First-principles data

We ran LDA on S replacing As in hexagonal strontium gold arsenide SrAuAs (space group P6<sub>3</sub>/mmc, hexagonal) (sublattice concentration 1/8) (remark: doubtful: it includes the strain energy of another functional's geometry) and found that its substitution energy is 0.1 eV. When the orthorhombic Sc-Ir-Al compound ScIrAl(210) surface (space group Pnma, orthorhombic) is calculated with r2SCAN, the work function is 4.0 eV. When cubic U-Ir-Zn compound UIr<sub>2</sub>Zn<sub>20</sub> (space group Fd-3m, cubic) is calculated with r2SCAN, the mean Bader basin volume (U) is 21.4 Å³, the mean Bader basin volume (Ir) is 19.8 Å³ and the mean Bader basin volume (Zn) is 14.5 Å³. We ran r2SCAN+rVV10 and r2SCAN on cinnabar-type mercuric selenide (space group P3<sub>2</sub>21, trigonal) and found that its largest shear thickness coupling k2 is 12.3 %, its largest clamped film e31f is 0.86 C/m² and its largest harvesting figure is 4.1 GPa. When orthorhombic scandium cobalt iridium boride ScCoIr<sub>2</sub>B<sub>2</sub> (space group Cccm, orthorhombic) (+1% biaxial strain parallel to (010)) is calculated with PBEsol, the lowest optical phonon at the zone centre (negative if imaginary) is -80.90 cm⁻¹. We ran r2SCAN+rVV10 on HfO<sub>2</sub>-SiO<sub>2</sub>-BaO-Al<sub>2</sub>O<sub>3</sub> glass (molar ratio 69.1:14.4:13.4:3.1) (remark: a learned potential made the glass; this method failed its lab check; its conductivities tend to be low) and found that its Allen-Feldman thermal conductivity (600 K) is 0.774 W/(m K). When trigonal lanthanum palladium iridium oxide LaPdIrO<sub>6</sub> (space group P-31c, trigonal) is calculated with r2SCAN, the distance to the next valence band of its spin is 0.38 eV. We ran SevenNet-l3i5 (machine-learned potential) on trigonal Ca<sub>3</sub>Ga<sub>3</sub>Si<sub>2</sub>SbO<sub>14</sub> (space group P321, trigonal) and found that its volume is 13 Å³/atom. We ran r2SCAN+rVV10 on tetragonal NbAs(103) deposited on orthorhombic LiC(101) (remark: this method failed a lab check: work of separation) and found that its work of separation is 0.607 J/m². When monoclinic Li<sub>2</sub>In<sub>2</sub>GeS<sub>6</sub> (space group Cc, monoclinic) is calculated with r2SCAN, the elastic constant (C46) is -1.7 GPa. We ran r2SCAN+rVV10 on hexagonal MoN(10-10) deposited on tetragonal ZrAl<sub>3</sub>(001) and found that its work of separation is 3.72 J/m² and its shortest distance across is 1.96 Å. We ran r2SCAN on tetragonal Sc-Mn-Cu-Al compound ScMnCu<sub>4</sub>Al<sub>2</sub> (space group P4/mmm, tetragonal) and found that its site moments (Sc) is -0.04 μB and its site moments (Mn) is 3.78 μB. We ran r2SCAN+rVV10 on CuRhF5 (space group C2/c) (remark: has imaginary modes) and found that its most imaginary phonon frequency is -63 cm-1, its highest phonon frequency is 603 cm-1 and its highest longitudinal phonon frequency at gamma is 603 cm-1. We ran r2SCAN on orthorhombic magnesium cadmium zinc telluride Mg<sub>2</sub>CdZnTe<sub>4</sub> (space group Pmm2, orthorhombic) and found that its hole mass (harmonic mean over directions) is 0.338 m_e. We ran r2SCAN+rVV10 on rhombohedral SrZnSbBr (space group R-3m, rhombohedral) and found that its electrons per atom (filled shells, Br 4p) is 5.7 and its band centre from the valence band top (filled shells, Br 4p) is -3.98 eV. We ran r2SCAN on cubic Y-Rh-Al compound Y<sub>4</sub>RhAl (space group F-43m, cubic) and found that its states at the Fermi level is 0.61 per eV per atom. We ran r2SCAN+rVV10 on tetragonal BaInGeF (space group P4/nmm, tetragonal) (T = 300 K) and found that its median free path (heat carriers) is 25 nm, its median speed (heat carriers) is 1.9 km/s and its median lifetime (heat carriers) is 11 ps. When the cubic iridium nickel silicide IrNiSi(110) surface (space group F-43m, cubic) (3.8 Å thin film) is calculated with PBEsol, the surface energy is 2.4 J/m2. We ran r2SCAN on tetragonal calcium copper silver germanide CaCuAgGe<sub>2</sub> (space group I-4m2, tetragonal) and found that its reflectance (450 nm) is 43 %, its reflectance (550 nm) is 40 %, its reflectance (633 nm) is 35 % and its reflectance (650 nm) is 35 %. When NdCuOTe (space group P4/nmm) is calculated with r2SCAN, the electron effective mass is 0.89 m_e. We ran r2SCAN+rVV10 on tetragonal C<sub>4</sub>H<sub>20</sub>FO<sub>4</sub>P (space group I4<sub>1</sub>/a, tetragonal) and found that its nearest neighbours (H–O) is 0.98 Å, its nearest neighbours (C–H) is 1.09 Å, its nearest neighbours (H–F) is 1.63 Å and its nearest neighbours (C–P) is 1.78 Å. When the tetragonal ErBi<sub>2</sub>O<sub>4</sub>Br(102) surface (space group P4/mmm, tetragonal) (O termination above O and Bi, from the bulk band edges) is calculated with r2SCAN (remark: 4f levels left out), the surface electron affinity is 4.1 eV. When hexagonal YGaO3 (space group P63cm) (at 600 K) is calculated with r2SCAN, the lattice thermal conductivity (a) is 4.7 W/(m K), the lattice thermal conductivity (b) is 4.7 W/(m K) and the lattice thermal conductivity (c) is 7.2 W/(m K). We ran r2SCAN+rVV10 on tetragonal InGaSb<sub>2</sub>(100) [zincblende (110)] deposited on monoclinic Al<sub>2</sub>O<sub>3</sub>(100) and found that its work of separation is 0.24 J/m², its shortest distance across is 3.21 Å and its interface dipole is 0.06 eV.